First-principles data

Y2Mg2Ru [I4/mmm] by r²SCAN => dimensionless electron–phonon coupling (EPC) strength λ 0.22, proportion of the total e-ph coupling strength λ carried by the three lowest-lying branches 28 %, superconducting transition temperature 0.00 K, anisotropic superconducting transition temperature 0.00 K, Sommerfeld constant γ including the electron-phonon factor (1 + λ) 6.6 mJ/(K² mol of formula units), N_↑(EF) + N_↓(EF) 0.46 per eV per atom
tetragonal Fe3Ir4 [I4/mmm] by GGA-PBEsol => λep (minority spin) 1.08, λtr (minority spin) 1.01
Y4PtGa12 [Im-3m] by PBEsol+SOC => dimensionless electron–phonon coupling (EPC) strength λ 0.28, proportion of the total e-ph coupling strength λ carried by the three lowest-lying branches 15 %, superconducting transition temperature 0.00 K, anisotropic superconducting transition temperature 0.00 K, Sommerfeld constant γ including the electron-phonon factor (1 + λ) 12 mJ/(K² mol of formula units), N_↑(EF) + N_↓(EF) 0.23 per eV per atom
hexagonal Sc2Ru12P7 [P-6] by r²SCAN => dimensionless electron–phonon coupling (EPC) strength λ 0.46, proportion of the total e-ph coupling strength λ carried by the three lowest-lying branches 7 %, superconducting transition temperature 1.0 K, anisotropic superconducting transition temperature 0.95 K, Tc^McMillan 1.2 K, Allen–Dynes Tc 1.2 K